First-principles data

* CdMg4S2Se3 in R3m: MACE-MPA-0+D3(BJ) (machine-learned potential) (remark: without LO-TO splitting) maximum zone-center phonon frequency (no LO-TO splitting) 385 cm⁻¹
* tetragonal CaCo2SiAs in I4mm: r2SCAN average Bader volume of Ca 12.6 Å3, average Bader volume of Co 13.8 Å3, average Bader volume of Si 16.1 Å3, average Bader volume of As 20.7 Å3
* monoclinic La7B in C2/m: r2SCAN formation energy from the elements -0.08 eV atom⁻¹
* CeLiGe in P63/mmc: GAM theoretical bandgap 0.00 eV
* cubic ScNiCuGa in F-43m: r2SCAN (remark: metallic, and in good metals electrons carry most of the heat) bulk modulus divided by modulus of rigidity 3.25, longitudinal sound velocity 5.12 km s⁻¹, speed of sound (transverse waves) 2.39 km s⁻¹, Debye velocity 2.69 km s⁻¹, θ_Debye 333 K, amorphous limit of the lattice thermal conductivity 0.95 W m-1 K-1
* Ti2Cr2CN in Imma: PBEsol bulk modulus B 266 GPa
* rhombohedral PaSc3Ir3PtSb3Te in R3m, (10-11) surface: r2SCAN (remark: may be polar) surface energy σ 1.24 J/m²
* tetragonal Co2Ni3Ag in P4/mmm, +0.75% biaxial strain parallel to (001): r2SCAN electronic DOS in a window of about ±0.2 eV centered on the Fermi energy 0.812 states/eV per atom, spin polarisation near the Fermi level -67.66 %, maximum site-projected spin moment 2.059 Bohr magnetons, E_strain 0.879 meV/atom, half-trace of the in-plane stress tensor (compression negative) 1.563 GPa
* orthorhombic La2Pt3Si5 in Ibam: r2SCAN D(E_F) 0.27 per eV per atom
* amorphous SbTeS (atomic ratio Sb:Te:S = 33:31:36): r2SCAN+rVV10 (remark: a learned potential made the glass) volumetric mass density 4.90 g/cm³
* hexagonal Rb3Na2CuP2 in P63/mmc: r2SCAN+rVV10 magnitude of the Cu quadrupole coupling constant 64.6 MHz, highest pure quadrupole resonance frequency of copper 32.3 MHz, EFG V_zz (P) -1.45 ×10²¹ V/m², P quadrupolar asymmetry parameter η_Q 0.00
* monoclinic ordered Sn0.5Si0.125Ge0.375 in Cm, [001] axis strained uniaxially by -0.5%: SevenNet-0+D3(BJ) (machine-learned potential) lowest optical-branch frequency at the BZ center (negative for an imaginary mode) 41.53 cm⁻¹
* monoclinic Pb2(SO4)F2 in C2/c: r2SCAN high-frequency dielectric constant 3.52, ionic dielectric constant 25.3, refractive index (RI) 1.88, optical birefringence 0.008, sub-bandgap reflectance 0.093, electronic polarizability volume 14.2 Å³ per formula unit; vs measured: refractive index = 1.873 (grandreefite, single crystal, at 589 nm, middle principal value)
* triclinic Gd2MgCrO6 in P-1: HSE06 largest unsigned sphere-projected magnetic moment among gadolinium sites 6.87 Bohr magnetons, largest unsigned sphere-projected magnetic moment among chromium sites 1.67 Bohr magnetons
* hexagonal TiMoGaC in P63mc: r2SCAN average Bader volume of Ti 9.5 Å3, average Bader volume of Mo 14.0 Å3, average Bader volume of Ga 18.8 Å3, average Bader volume of C 10.8 Å3
* trigonal PtBi2 in P31m: rev-vdW-DF2 crystal density 12.86 g/cm³, decomposition energy ΔE_d (compound minus competing phases) 16 meV/atom, electronic density of states at the Fermi level N(E_F) 0.33 per eV per atom; vs measured: PtBi2 (pyrite, Pa-3): density = 13.526 g/cm³ (298 K)